r²SCAN predicts that Ca(IO3)2·H2O in P21/c has an electron band mass of 4.10 m0. AM05 predicts that Ir2AgZn5 in #139 (+1% uniaxial strain along [100]) has a DOS within ~0.2 eV of E_F of 0.423 states/eV per atom. r²SCAN predicts that Sc2Zn16Al in R3m has an average atomic basin volume of scandium from Bader analysis of 12.9 Å^3, an average atomic basin volume of zinc from Bader analysis of 15.3 Å^3 and an average atomic basin volume of aluminum from Bader analysis of 13.7 Å^3. r²SCAN predicts that MgTi2 in #139 has a ratio of absorption cross-section to particle volume for a small sphere suspended in water at wavelengths of 400 to 700 nm of 12 μm²/μm³ and a ratio of absorption cross-section to particle volume for a small sphere suspended in water at wavelengths of 700 to 1350 nm of 3.8 μm²/μm³. r²SCAN predicts that TiMo2Ge6 in #21 has a magnitude of C_Q(Mo) of 0.608 MHz and a max. NQR freq. (Mo) of 0.162 MHz. r2SCAN+D3(BJ) gives HfZrSe2Te2 in #164 (+0.5% biaxial strain in the (0001) plane) (remark: without LO-TO splitting) an ω_max(Γ) of 232 cm^-1. r²SCAN gives CsAcOSe in #160 an electron band mass of 0.40 m0. r2SCAN+rVV10 predicts that tetragonal FePt(100) covered by A15 Nb3Te(110) has an interface separation energy of 4.79 J m-2, a shortest distance across the interface of 2.54 Å and a contact potential difference of -1.16 eV. HSE gives Al7P4As2Sb in R3m an electron band mass of 0.33 m0. r²SCAN gives LaAu2 in #141 an unscreened plasma energy of the conduction electrons of 3.79 eV, an unscreened plasma energy (minimum over polarisation directions) of 3.43 eV, a lowest bulk plasmon energy of 11.08 eV, a −Re(ε)/Im(ε) at a wavelength of 633 nm of 0.20, a solar absorptance of an opaque sample of 42 % and a light transmittance τ_v of a 10 nm layer of 35 %. r2SCAN + SOC predicts that ScSiTe3 in #162 (remark: The undoped crystal's own electrons and holes change the coefficient by 10 μV/K or more up to 10¹⁸ per cm³ at 600 K and up to 10¹⁹ at 900 K, and the second set's often at heavier doping and lower temperature too. Those values hang on the gap, and on giving electrons and holes the same relaxation time. r2SCAN usually makes a gap too narrow. HSE06 gives these bands a gap of 0.97 eV) has an intrinsic electrical conductivity in the a direction divided by the relaxation time at 300 K of 3.6e-05 ×10¹⁸ per Ω m s, an intrinsic electrical conductivity in the a direction divided by the relaxation time at 600 K of 0.034 ×10¹⁸ per Ω m s, an intrinsic electrical conductivity in the a direction divided by the relaxation time at 900 K of 0.40 ×10¹⁸ per Ω m s, a c-axis electrical conductivity per relaxation time σ/τ of the undoped material at 300 K of 3.6e-06 ×10¹⁸ per Ω m s, a c-axis electrical conductivity per relaxation time σ/τ of the undoped material at 600 K of 0.0050 ×10¹⁸ per Ω m s and a c-axis electrical conductivity per relaxation time σ/τ of the undoped material at 900 K of 0.079 ×10¹⁸ per Ω m s. r2SCAN shifted to the HSE06 gap gives MgCO3 in #62 a long-wavelength limit of the optical refractive index n_∞ of 1.62, an ion-clamped dielectric constant of 2.63, a n(589 nm) of 1.63, a long-wavelength birefringence of 0.128, an optical birefringence at 589 nm of 0.133 and an Abbe no. of 74. In experiments on MgCO3 (magnesite, R-3c), the size of the birefringence is 0.191 (at 589 nm). In experiments on MgCO3 (trigonal), the refractive index is 1.7 (at 589 nm, higher of two listed values). r2SCAN+rVV10 gives Bi3Sb in #25 an orbital-resolved DOS at E_F for Bi 6s (eV⁻¹ per Bi atom) of 0.010, an orbital-resolved DOS at E_F for Bi 6p (eV⁻¹ per Bi atom) of 0.061, an orbital-resolved DOS at E_F for Sb 5s (eV⁻¹ per Sb atom) of 0.008 and an orbital-resolved DOS at E_F for Sb 5p (eV⁻¹ per Sb atom) of 0.072. r2SCAN+rVV10 predicts that C20H14BN in #4 has an average atomic basin volume of carbon from Bader analysis of 11.2 Å^3, an average atomic basin volume of hydrogen from Bader analysis of 6.4 Å^3, an average atomic basin volume of boron from Bader analysis of 2.8 Å^3 and an average atomic basin volume of nitrogen from Bader analysis of 12.5 Å^3. r2SCAN + SOC gives holes in beta-Na2S2 in P63/mmc a Seebeck coefficient (1e+18 cm⁻³ doping, 900 K) of 813 μV/K, a Seebeck coefficient (1e+19 cm⁻³ doping, 900 K) of 615 μV/K, a Seebeck coefficient (1e+20 cm⁻³ doping, 900 K) of 417 μV/K and a Seebeck coefficient (1e+21 cm⁻³ doping, 900 K) of 221 μV/K. r2SCAN+rVV10 gives C10H18Cl2CoN6 in #2 a m_h* (4° from a) of 15 m0 and an effective hole mass at 11 degrees from the direction perpendicular to the a–c plane of 37 m0. r²SCAN gives Nb2RuPdSn2 in #122 a Kurtz–Perry effective second-harmonic generation coefficient d_KP of 188 pm/V, a maximum second-order NLO coefficient d for co-polarized fundamental and SH waves of 257 pm/V and a Miller's ratio of 0.015 pm/V. r2SCAN+rVV10 gives C14H14O2S2 in #15 a cell volume per atom of 10 A^3/atom. r²SCAN gives ScPt2In in #123 a per-atom electron population of the occupied Sc(3d) states of 1.8, an occupied Sc 3d band center relative to the Fermi level of -3.13 eV, a per-atom electron population of the occupied Pt(5d) states of 9.0, an occupied Pt 5d band center relative to the Fermi level of -3.73 eV, a per-atom electron population of the occupied In(5s) states of 1.2 and an occupied In 5s band center relative to the Fermi level of -6.63 eV. SevenNet-l3i5 (machine-learned potential) gives NaAgCdGeO4 in I-4 (on the lattice of NaAgCdPbO4) a lowest optical-branch frequency at the BZ center (negative for an imaginary mode) of 33.98 cm^-1. r2SCAN+U, with HSE06's ε∞ gives Na3CaFe2(PO4)3 in #167 a highest zone-centre vibrational frequency including the LO shift of 1194 cm^-1. r2SCAN+rVV10 with HSE06 band edges gives WSi2N4 on GaGeTe a conduction band lineup (top layer measured from the bottom layer) of 0.741 eV. HSE predicts that a pair made of In-site Zn and In-site Zn (ZnIn–ZnIn) in bixbyite In2O3 in #206 (remark: the host may rearrange around Zn_In–Zn_In(+1)) has an ε(+1/0) − E_v of 0.61 eV and an E_c − ε(+1/0) of 2.00 eV. r2SCAN+rVV10 gives tetragonal SnO2(100) covered by tetragonal Ba2HfS4(001) an interface separation energy of 0.943 J m-2, a shortest distance across the interface of 2.46 Å and an interfacial dipole energy of -2.75 eV. r²SCAN predicts that Sm3RhO7 in Cmcm has a heat of formation of -2.8 eV/atom. r2SCAN + SOC predicts that Ca2Bi2Se5 in #164 (remark: The undoped crystal's own electrons and holes change the coefficient by 10 μV/K or more up to 10¹⁸ per cm³ at 600 K and up to 10¹⁹ at 900 K, and the second set's often at heavier doping and lower temperature too. Those values, of which some even have their sign reversed, hang on the gap, and on giving electrons and holes the same relaxation time. r2SCAN usually makes a gap too narrow. HSE06 gives these bands a gap of 0.72 eV) has an intrinsic carrier density at 300 K of 2.3e+14 per cm³, an intrinsic carrier density at 600 K of 1.5e+17 per cm³ and an intrinsic carrier density at 900 K of 1.8e+18 per cm³. r²SCAN gives YMgPd2 in #123 an average atomic basin volume of yttrium from Bader analysis of 15.0 Å^3, an average atomic basin volume of magnesium from Bader analysis of 6.0 Å^3 and an average atomic basin volume of palladium from Bader analysis of 26.9 Å^3. PET-MAD-S 1.6 (machine-learned potential) gives Mg2CuSn in P4/mmm a cell volume per atom of 19 A^3/atom. mBJ predicts that WMoSSe3 in Pm (-1.6% uniaxial strain along [010]) has a hole conductivity effective mass (directional harmonic mean) of 0.965 m0. r2SCAN+rVV10 with HSE06 band edges gives a film of cubic SrO(100) on sillenite Bi12SiO20(100) a valence band lineup (film measured from the substrate) of 0.517 eV and a conduction band lineup (film measured from the substrate) of 1.92 eV. r2SCAN+rVV10 with HSE06 band edges predicts that an interstitial H atom (H_{i}) in BaYAgSe3 in #63 (in the growth that favours it most) has a formation energy in the +1 charge state with the Fermi level at the valence band maximum of 0.83 eV and a formation energy in the -1 charge state with the Fermi level at the valence band maximum of 3.26 eV. r2SCAN+rVV10 gives a-Te0.72Ge0.15Sb0.13 (remark: a learned potential made the glass; this method failed its lab check; its conductivities tend to be low) an Allen–Feldman κ at 100 K of 0.134 W/mK, an Allen–Feldman κ at 150 K of 0.139 W/mK, an Allen–Feldman κ at 200 K of 0.140 W/mK, an Allen–Feldman κ at 250 K of 0.141 W/mK, an Allen–Feldman κ at 400 K of 0.142 W/mK and an Allen–Feldman κ at 500 K of 0.142 W/mK.